Calculated properties

* MgHo (space group Pm-3m): r2SCAN hull distance 0.0 meV/atom, D(EF) 1.21 per eV per atom, Sommerfeld parameter γ from the bare DOS at EF 5.70 mJ/(mol K²), crystallographic density Dx 5.84 g cm⁻³
* Al7AgLa2 (space group P4mm): r2SCAN hull distance 0.0 meV/atom, atomisation energy per atom 4.02 eV/atom, D(EF) 0.24 per eV per atom, Sommerfeld parameter γ from the bare DOS at EF 5.6 mJ/(mol K²), crystallographic density Dx 4.51 g cm⁻³